compound; theory; valence offset (film less substrate) [eV]; conduction offset (film less substrate) [eV]
Fm-3m AgBr(100) on I4/m Ba2CaWO6(001); r²SCAN+rVV10 with HSE06 band edges; 1.45; -0.847
film of TiO₂(112) [I4₁/amd] on cubic CaO(100); r²SCAN+rVV10 with HSE06 band edges; -2.63; -4.35
film of SnSe(010) [Cmcm] on orthorhombic RuAs₂(101); r²SCAN+rVV10 with HSE06 band edges; 0.27; -0.24
film of antifluorite Li₂O(111) on hexagonal InGaO₃(0001); r²SCAN+rVV10 with HSE06 band edges; 2.73; 6.10